Computed values

Ag1 Ba1 Br6 (C2/m); DFT (PBEsol); unit cell volume: 486.5 Å³; number of atoms in the cell: 16
MgGeN2 (R3m); MACE-MPA-0 (machine-learned potential); unit-cell volume (hexagonal axes): 150.2 Å³; number of formula units Z: 3; volume per atom: 12.51 Å³
GaS (C2/m); HSE06+D3; volume of the conventional unit cell (Z = 12): 509.5 Å³; volume per atom: 21.23 Å³
1T-TiSe2 (P-3m1); PBE+D3(BJ); volume of the conventional unit cell (Z = 1): 61.48 Å³